Formula  Space group  Functional  Result
Zn$_5$SSe$_3$Te  #160  vdW-DF3-opt1  unit cell volume (hexagonal axes, 30 atoms) 687.3 Å³
Y$_2$Re$_2$Al  #64  r²SCAN  unit cell volume 428.4 Å³; number of formula units Z 4
Ba3Zn8  Immm  r²SCAN  conventional cell volume (22 atoms) 557.0 Å³; volume per atom 25.32 Å³
C$_6$H$_{10}$ClN$_3$  #15  r2SCAN+rVV10  volume of the conventional unit cell 1525 Å³; number of formula units Z 8
PtIrTe$_2$  #160  r2SCAN+D4  conventional cell volume (hexagonal axes) 274.4 Å³; number of atoms in the cell 12
RuGaAl  Fdd2  r²SCAN  volume of the unit cell 331.0 Å³; number of formula units Z 8
D0a NbNi$_3$  -  r2SCAN+SOC  unit cell volume 96.32 Å³; number of formula units Z 2
hexagonal close-packed Pt  -  LDA  conventional cell volume 29.79 Å³; number of atoms in the cell 2